LuOBr (Pmmn) | r2SCAN+rVV10+SOC | cell volume (Z = 2): 134.2 Å³
BeP2N4 (Fd-3m) | DFT (PBE) | cell volume (Z = 8): 432.3 Å³
intermetallic Ni5Ga4 (P-31m) | DFT (r2SCAN) | cell volume: 211.7 Å³ | number of formula units Z: 2
SrN2 (I4/mmm) | DFT (PBEsol) | cell volume: 88.85 Å³ | number of formula units Z: 2 | volume per atom: 14.81 Å³
Er2Ni3B6 (Cmmm) | DFT (PBE) | cell volume (Z = 2): 228.1 Å³
V3OF11 (P2_1) | r2SCAN+U+rVV10 | cell volume (Z = 2): 365.7 Å³
Zn4CuGaAs (P4/mmm) | hybrid DFT (HSE06) | cell volume (Z = 1): 115.5 Å³
intermetallic Mo3Al8 (C2/m) | DFT (r2SCAN) | cell volume (Z = 2): 328.1 Å³
C26H10N4S4 (P-1) | rVV10 | cell volume: 511.3 Å³ | number of formula units Z: 1 | volume per atom: 11.62 Å³
intermetallic PtCuAl (Imma) | PET-OMat-S (machine-learned potential) | cell volume (12 atoms): 178.6 Å³
SbN (P2_13) | r2SCAN+D4 | cell volume: 139.3 Å³ | number of atoms in the cell: 8 | volume per atom: 17.41 Å³
potassium tantalum oxide (KTaO2) (P6_3/mmc) | DFT (r2SCAN) | cell volume (Z = 2): 100.2 Å³
NaBeBO3 (P6_3/m) | r2SCAN+rVV10 | cell volume (12 atoms): 118.8 Å³
hexagonal BaBr2 (P-62m) | r2SCAN+rVV10 | cell volume: 300.6 Å³ | number of formula units Z: 3
Na2InGaSe4 (I-4) | SCAN | cell volume (16 atoms): 450.5 Å³ | volume per atom: 28.16 Å³
intermetallic KAu2Zn3 (P6/mmm) | DFT (r2SCAN) | cell volume: 121.6 Å³ | number of atoms in the cell: 6
niobium vanadium carbide (NbV2C2) (R-3m) | PET-OMAD-S (machine-learned potential) | cell volume (hexagonal axes): 163.0 Å³ | number of atoms in the cell: 15 | volume per atom: 10.87 Å³
lead tin sulfide (Pb4SnS5) (Immm) | PET-OMAD-S (machine-learned potential) | cell volume: 506.0 Å³ | number of formula units Z: 2
yttrium phosphide (YP5) (P2_1/m) | DFT (r2SCAN) | cell volume (12 atoms): 244.7 Å³
lead zirconium niobium oxide (Pb2ZrNbO6) (P4mm) | DFT (PBEsol) | cell volume: 139.2 Å³ | number of formula units Z: 1
SO2 (Aea2) | PET-MAD-S 1.6+D3(BJ) (machine-learned potential) | cell volume: 210.9 Å³ | number of atoms in the cell: 12
lithium magnesium palladium silicide (LiMgPdSi) (F-43m) | DFT (r2SCAN) | cell volume: 228.3 Å³ | number of formula units Z: 4
AlInO2Cl2 (Pmm2) | HSE06+D3(BJ) | cell volume (6 atoms): 100.0 Å³
magnesium mercury zinc selenide (Mg2HgZnSe4) (P4mm) | MACE-MPA-0 (machine-learned potential) (remark: doubtful: it relaxed to a cell whose proportions differ from the given one's by over 8%) | cell volume (8 atoms): 184.6 Å³